We ran GGA-PBE on Ge<sub>4</sub>Ni<sub>3</sub>Pt [No. 6] and found that its volume of the conventional unit cell (8 atoms) is 116.4 Å³ and its volume per atom is 14.55 Å³.
When PPtY [No. 187] is calculated with r²SCAN, the volume of the conventional unit cell is 57.09 Å³, the number of atoms in the cell is 3 and the volume per atom is 19.03 Å³.
We ran r²SCAN on W<sub>2</sub>Zr [No. 227] and found that its volume of the conventional unit cell is 445.2 Å³, its number of formula units Z is 8 and its volume per atom is 18.55 Å³.
When HfNiSi<sub>4</sub>V<sub>2</sub> [No. 6] is calculated with r²SCAN, the volume of the conventional unit cell is 109.5 Å³ and the number of formula units Z is 1.
When AuBr<sub>2</sub>Rb [No. 121] is calculated with r²SCAN+rVV10, the volume of the conventional unit cell is 526.9 Å³ and the number of atoms in the cell is 16.
When Ta3VC2 [P3m1] is calculated with r²SCAN, the volume of the conventional unit cell is 78.64 Å³ and the number of atoms in the cell is 6.
When Cl<sub>3</sub>Li<sub>7</sub>O<sub>2</sub> [No. 139] is calculated with r²SCAN, the volume of the conventional unit cell is 299.1 Å³, the number of formula units Z is 2 and the volume per atom is 12.46 Å³.
We ran r²SCAN on O<sub>10</sub>S<sub>2</sub>SnSr<sub>6</sub>Zr<sub>2</sub> [No. 2] and found that its volume of the conventional unit cell is 701.4 Å³ and its number of atoms in the cell is 42.
We ran r²SCAN on Pd2Zn3 [P-3m1] and found that its volume of the conventional unit cell is 79.55 Å³ and its number of atoms in the cell is 5.
When HgSe<sub>3</sub>Zn<sub>2</sub> [No. 44] is calculated with MACE-MPA-0 (machine-learned potential), the volume of the conventional unit cell is 310.4 Å³ and the number of formula units Z is 2.
We ran r²SCAN+rVV10 on AuBr<sub>3</sub>Tl<sub>2</sub> [No. 148] and found that its volume of the conventional unit cell (hexagonal axes) is 1568 Å³ and its number of formula units Z is 9.
We ran MACE-MPA-0 (machine-learned potential) on BPt<sub>3</sub>Zr [No. 221] and found that its volume of the conventional unit cell is 79.01 Å³ and its number of formula units Z is 1.